hexagonal SrNiO3 by r2SCAN+U+rVV10 → closest approach in energy of the next band to the lowest conduction band in the vicinity of the CBM 0.00 eV, smallest principal value of the conduction-band effective mass tensor 1.24 m_e, largest principal value of the conduction-band effective mass tensor 1.93 m_e, abs(Ec↑ − Ec↓) 0.00 eV, splitting between the lowest and next conduction bands at the conduction band minimum 0.24 eV, minimum VB1–VB2 splitting over states near the VBM 0.25 eV